formula & symmetry & theory & result \\
\hline
Cs$_3$Pb$_2$CdCl$_9$ & P$\bar{3}$m1, trigonal & r²SCAN+rVV10 shifted to the HSE06 gap & long-wavelength limit of the optical refractive index n$_∞$ 1.87; ion-clamped dielectric constant 3.51; real refractive index (589 nm) 1.94; birefringence in the long-wavelength limit 0.001; Δn at 589 nm 0.002; Abbe no. 18 \\
C$_8$H$_{16}$Ag$_2$N$_8$Pt & P$\bar{1}$, triclinic & r²SCAN+rVV10 shifted to the HSE06 gap & long-wavelength limit of the optical refractive index n$_∞$ 1.79; ion-clamped dielectric constant 3.22; real refractive index (589 nm) 1.85; birefringence in the long-wavelength limit 0.165; Δn at 589 nm 0.226; Abbe no. 18 \\
ordered Na$_{0.5}$Li$_{0.5}$SrH$_3$ & Fm$\bar{3}$m, cubic & r²SCAN shifted to the HSE06 gap & long-wavelength limit of the optical refractive index n$_∞$ 1.97; ion-clamped dielectric constant 3.89; real refractive index (589 nm) 2.06; direct optical absorption onset E$_{onset}$ at 1 μm⁻¹ 3.83 eV; calculated energy difference ΔE (absorption onset minus band gap) 1.15 eV; direct optical absorption onset E$_{onset}$ at 10 μm⁻¹ 4.34 eV \\
Rb5CuAs2 & P63/mmc & r²SCAN+rVV10 shifted to the HSE06 gap & long-wavelength limit of the optical refractive index n$_∞$ 2.43; ion-clamped dielectric constant 5.93; real refractive index (589 nm) 3.23; birefringence in the long-wavelength limit 0.436; Δn at 589 nm 1.282; direct optical absorption onset E$_{onset}$ at 1 μm⁻¹ 1.46 eV \\
Li$_6$NI$_2$F & Pmmn, orthorhombic & r²SCAN shifted to the HSE06 gap & long-wavelength limit of the optical refractive index n$_∞$ 1.97; ion-clamped dielectric constant 3.88; real refractive index (589 nm) 2.06; birefringence in the long-wavelength limit 0.038; Δn at 589 nm 0.053; Abbe no. 14 \\
Ba$_3$Al$_2$As$_4$ & C2/c, monoclinic & r²SCAN+rVV10 shifted to the HSE06 gap & long-wavelength limit of the optical refractive index n$_∞$ 2.92; ion-clamped dielectric constant 8.51; real refractive index (589 nm) 3.67; birefringence in the long-wavelength limit 0.108; Δn at 589 nm 0.230; direct optical absorption onset E$_{onset}$ at 1 μm⁻¹ 2.00 eV \\
Ba$_6$PN$_2$F$_3$ & C2/m, monoclinic & r²SCAN+rVV10 shifted to the HSE06 gap & long-wavelength limit of the optical refractive index n$_∞$ 2.32; ion-clamped dielectric constant 5.38; real refractive index (589 nm) 2.73; birefringence in the long-wavelength limit 0.039; Δn at 589 nm 0.261; direct optical absorption onset E$_{onset}$ at 1 μm⁻¹ 1.93 eV \\
CeMg$_4$N$_4$ & C2/m, monoclinic & r²SCAN shifted to the HSE06 gap & long-wavelength limit of the optical refractive index n$_∞$ 2.48; ion-clamped dielectric constant 6.13; real refractive index (589 nm) 2.71; birefringence in the long-wavelength limit 0.098; Δn at 589 nm 0.139; direct optical absorption onset E$_{onset}$ at 1 μm⁻¹ 2.66 eV \\
KEuP$_3$O$_9$ & P$\bar{6}$c2, hexagonal & r²SCAN shifted to the HSE06 gap & long-wavelength limit of the optical refractive index n$_∞$ 1.53; ion-clamped dielectric constant 2.34; real refractive index (589 nm) 1.54; birefringence in the long-wavelength limit 0.029; Δn at 589 nm 0.032; direct optical absorption onset E$_{onset}$ at 1 μm⁻¹ 4.24 eV \\
CsErVBr$_6$ & P312, trigonal & r²SCAN+U+rVV10 shifted to the HSE06 gap & long-wavelength limit of the optical refractive index n$_∞$ 1.73; ion-clamped dielectric constant 3.00; real refractive index (589 nm) 1.76; birefringence in the long-wavelength limit 0.012; Δn at 589 nm 0.014; Abbe no. 33 \\
CrZrSnO$_6$ & P4$_2$nm, tetragonal & r²SCAN+U shifted to the HSE06 gap & long-wavelength limit of the optical refractive index n$_∞$ 2.27; ion-clamped dielectric constant 5.16; real refractive index (589 nm) 2.49; birefringence in the long-wavelength limit 0.004; Δn at 589 nm 0.052; direct optical absorption onset E$_{onset}$ at 1 μm⁻¹ 2.34 eV \\
Ti3Ni4As4 & I-42m & r²SCAN shifted to the HSE06 gap & long-wavelength limit of the optical refractive index n$_∞$ 4.19; ion-clamped dielectric constant 17.6; real refractive index (589 nm) 5.55; birefringence in the long-wavelength limit 0.022; Δn at 589 nm 0.158; direct optical absorption onset E$_{onset}$ at 1 μm⁻¹ 1.46 eV \\
Ca$_2$Ag$_3$F$_7$ & Cmc2$_1$, orthorhombic & r²SCAN shifted to the HSE06 gap & long-wavelength limit of the optical refractive index n$_∞$ 1.60; ion-clamped dielectric constant 2.57; real refractive index (589 nm) 1.62; birefringence in the long-wavelength limit 0.020; Δn at 589 nm 0.024; Abbe no. 43 \\
CuTi$_2$O$_2$(PO$_4$)$_2$ & P2$_1$/c, monoclinic & r²SCAN shifted to the HSE06 gap & long-wavelength limit of the optical refractive index n$_∞$ 1.87; ion-clamped dielectric constant 3.50; real refractive index (589 nm) 1.90; birefringence in the long-wavelength limit 0.174; Δn at 589 nm 0.191; Abbe no. 37 \\
KSeH & P2$_1$/m, monoclinic & r²SCAN+rVV10 shifted to the HSE06 gap & long-wavelength limit of the optical refractive index n$_∞$ 1.78; ion-clamped dielectric constant 3.18; real refractive index (589 nm) 1.84; birefringence in the long-wavelength limit 0.025; Δn at 589 nm 0.016; Abbe no. 20 \\
BeC4O4·4H2O & Cmcm & r²SCAN+rVV10 shifted to the HSE06 gap & long-wavelength limit of the optical refractive index n$_∞$ 1.57; ion-clamped dielectric constant 2.47; real refractive index (589 nm) 1.59; birefringence in the long-wavelength limit 0.301; Δn at 589 nm 0.329; Abbe no. 35 \\
K$_3$I$_2$Br & P$\bar{3}$m1, trigonal & r²SCAN shifted to the HSE06 gap + SOC & long-wavelength limit of the optical refractive index n$_∞$ 1.69; ion-clamped dielectric constant 2.87; real refractive index (589 nm) 1.73; birefringence in the long-wavelength limit 0.002; Δn at 589 nm 0.003; Abbe no. 29 \\
ErBi$_2$O$_4$Cl & P4/mmm, tetragonal & r²SCAN shifted to the HSE06 gap & long-wavelength limit of the optical refractive index n$_∞$ 2.21; ion-clamped dielectric constant 4.91; real refractive index (589 nm) 2.30; birefringence in the long-wavelength limit 0.077; Δn at 589 nm 0.069; direct optical absorption onset E$_{onset}$ at 1 μm⁻¹ 2.93 eV \\
C$_{20}$H$_8$S$_2$ & P2$_1$/c, monoclinic & r²SCAN+rVV10 shifted to the HSE06 gap & long-wavelength limit of the optical refractive index n$_∞$ 2.23; ion-clamped dielectric constant 4.99; real refractive index (589 nm) 2.58; birefringence in the long-wavelength limit 0.454; Δn at 589 nm 0.385; direct optical absorption onset E$_{onset}$ at 1 μm⁻¹ 2.44 eV \\
CuMg$_{14}$ZnO$_{16}$ & P4/mmm, tetragonal & r²SCAN shifted to the HSE06 gap & long-wavelength limit of the optical refractive index n$_∞$ 1.74; ion-clamped dielectric constant 3.03; real refractive index (589 nm) 1.78; birefringence in the long-wavelength limit 0.148; Δn at 589 nm 0.228; Abbe no. 15 \\
Ca$_3$NbAs$_3$O & Pnma, orthorhombic & r²SCAN shifted to the HSE06 gap & long-wavelength limit of the optical refractive index n$_∞$ 2.89; ion-clamped dielectric constant 8.33; real refractive index (589 nm) 3.93; birefringence in the long-wavelength limit 0.498; Δn at 589 nm 1.370; direct optical absorption onset E$_{onset}$ at 1 μm⁻¹ 1.87 eV \\
TlAgTeBr$_6$ & P312, trigonal & r²SCAN+rVV10 shifted to the HSE06 gap & long-wavelength limit of the optical refractive index n$_∞$ 2.33; ion-clamped dielectric constant 5.41; real refractive index (589 nm) 2.58; birefringence in the long-wavelength limit 0.021; Δn at 589 nm 0.050; direct optical absorption onset E$_{onset}$ at 1 μm⁻¹ 2.60 eV \\
CeCoH$_6$ & R$\bar{3}$m, rhombohedral & r²SCAN shifted to the HSE06 gap & long-wavelength limit of the optical refractive index n$_∞$ 2.35; ion-clamped dielectric constant 5.53; real refractive index (589 nm) 2.46; birefringence in the long-wavelength limit 0.046; Δn at 589 nm 0.078; direct optical absorption onset E$_{onset}$ at 1 μm⁻¹ 2.75 eV \\
Cd$_2$GeSe$_4$ & I$\bar{4}$2m, tetragonal & r²SCAN+rVV10 shifted to the HSE06 gap & long-wavelength limit of the optical refractive index n$_∞$ 2.51; ion-clamped dielectric constant 6.29; real refractive index (589 nm) 2.74; birefringence in the long-wavelength limit 0.072; Δn at 589 nm 0.083; direct optical absorption onset E$_{onset}$ at 1 μm⁻¹ 2.40 eV \\
BaMgPF & P4/nmm, tetragonal & r²SCAN shifted to the HSE06 gap & long-wavelength limit of the optical refractive index n$_∞$ 2.32; ion-clamped dielectric constant 5.40; real refractive index (589 nm) 2.49; birefringence in the long-wavelength limit 0.069; Δn at 589 nm 0.093; direct optical absorption onset E$_{onset}$ at 1 μm⁻¹ 3.14 eV \\
NaTlPu$_2$Cl$_8$ & P2/m, monoclinic & r²SCAN+rVV10 shifted to the HSE06 gap & long-wavelength limit of the optical refractive index n$_∞$ 1.73; ion-clamped dielectric constant 3.00; real refractive index (589 nm) 1.76; birefringence in the long-wavelength limit 0.072; Δn at 589 nm 0.078; Abbe no. 41 \\
ScRhF$_6$ & R$\bar{3}$, rhombohedral & r²SCAN shifted to the HSE06 gap & long-wavelength limit of the optical refractive index n$_∞$ 1.62; ion-clamped dielectric constant 2.63; real refractive index (589 nm) 1.64; birefringence in the long-wavelength limit 0.020; Δn at 589 nm 0.023; Abbe no. 46 \\
Sr2Cu2ZnO2S2 & I4/mmm & r²SCAN shifted to the HSE06 gap & long-wavelength limit of the optical refractive index n$_∞$ 2.35; ion-clamped dielectric constant 5.54; real refractive index (589 nm) 2.48; birefringence in the long-wavelength limit 0.012; Δn at 589 nm 0.019; direct optical absorption onset E$_{onset}$ at 1 μm⁻¹ 2.52 eV \\
Na$_4$Ac$_3$NpS$_8$ & R$\bar{3}$m, rhombohedral & r²SCAN+rVV10 shifted to the HSE06 gap & long-wavelength limit of the optical refractive index n$_∞$ 2.19; ion-clamped dielectric constant 4.80; real refractive index (589 nm) 2.34; birefringence in the long-wavelength limit 0.157; Δn at 589 nm 0.258; direct optical absorption onset E$_{onset}$ at 1 μm⁻¹ 2.33 eV \\
LiLa$_4$AuO$_8$ & Cmmm, orthorhombic & r²SCAN shifted to the HSE06 gap & long-wavelength limit of the optical refractive index n$_∞$ 2.08; ion-clamped dielectric constant 4.33; real refractive index (589 nm) 2.13; birefringence in the long-wavelength limit 0.139; Δn at 589 nm 0.158; Abbe no. 31 \\
C$_5$H$_3$BrO$_2$ & P2$_1$/c, monoclinic & r²SCAN+rVV10 shifted to the HSE06 gap & long-wavelength limit of the optical refractive index n$_∞$ 1.81; ion-clamped dielectric constant 3.29; real refractive index (589 nm) 1.87; birefringence in the long-wavelength limit 0.336; Δn at 589 nm 0.363; Abbe no. 17 \\
Ra(H$_2$S)(SH)$_2$ & Pmc2$_1$, orthorhombic & r²SCAN+rVV10 shifted to the HSE06 gap & long-wavelength limit of the optical refractive index n$_∞$ 1.87; ion-clamped dielectric constant 3.51; real refractive index (589 nm) 1.92; birefringence in the long-wavelength limit 0.092; Δn at 589 nm 0.105; Abbe no. 27 \\